DFT results

- PdHgBr$_6$ in C2/m: r2SCAN+rVV10 m$_e$* (16° from [100]) 0.85 m0, electron effective mass along b 1.1 m0, electron effective mass in a direction tilted 16 degrees from the perpendicular to the ab plane 1.8 m0
- NaAuCl6 in C2/m: r2SCAN+rVV10 electron effective mass along [001] 1.7 m0, electron effective mass along b 3.0 m0
- SmOCl in P4/nmm: DFT (r2SCAN) electron effective mass in the ab plane 0.46 m0, electron effective mass along [001] 0.70 m0
- Ta8O13(SO4)8 in R-3: DFT (r2SCAN) electron effective mass in the ab plane 11 m0, electron effective mass along [001] 5.0 m0
- GdH2Br in R-3m: r2SCAN+rVV10 electron effective mass in the ab plane 2.7 m0, electron effective mass along [001] 18 m0
- hurlbutite (CaBe$_2$P$_2$O$_8$): DFT (r2SCAN) electron effective mass m$_e$* at 20° to [101] 0.53 m0, electron effective mass m$_e$* at 23° to [10$\bar{1}$] 0.57 m0, electron effective mass along b 0.58 m0
- Sm2Ti2O5S2 in I4/mmm: DFT (r2SCAN) electron effective mass in the ab plane 0.61 m0
- USb$_2$O$_6$ in C2/m: r2SCAN+rVV10 electron effective mass along b 5.4 m0
- C$_9$H$_3$Co$_2$FO$_6$ in C2/c: r2SCAN+rVV10 electron effective mass along b 49 m0
- ZnNa$_2$Cs$_2$As$_2$ in R$\bar{3}$m: r2SCAN+rVV10 electron effective mass in the ab plane 0.24 m0, electron effective mass along [001] 0.36 m0
- ZnBeS2 in Pmc21: DFT (r2SCAN) electron effective mass along b 0.28 m0, electron effective mass along [001] 0.50 m0, m$_e$*[100] 0.73 m0
- ScLu$_{15}$O$_{24}$ in C2: DFT (r2SCAN) conduction-band effective mass at 8° from the c axis 0.46 m0, effective electron mass m*$_e$ (⊥ to that direction) 0.47 m0